Simulation summary

Within PET-MAD (on structures that it relaxed, not DFT), the (0 0 1) CuZnP surface (space group Pnma) is found to have a H2O dissociation barrier starting from the gas-phase molecule, with energies and relaxed structures from a machine-learned interatomic potential of 0.15 eV and a ΔE‡(H2O* dissociation, MLIP//MLIP) of 0.66 eV.